First-principles data

Q: What does PET-MAD, harmonic, at constant volume, on a structure that the potential relaxed and DFT didn't give for PdIn$_{2}$Se$_{4}$ (space group P2$_{1}$/c)?
A: The constant-volume heat capacity C$_{V}$ at 298 K (MLIP, harmonic approximation) is 167.3 J/(mol K).

Q: What does PET-MAD, harmonic, at constant volume, on a structure that the potential relaxed and DFT didn't give for Sc2Ag3Ge3 (space group Amm2)?
A: The constant-volume heat capacity C$_{V}$ at 298 K (MLIP, harmonic approximation) is 191.2 J/(mol K).